{"formula": "Ra2P", "sg": "Pnma, #62", "xc": "r²SCAN", "magnetic moment per formula unit [μB]": 0.00}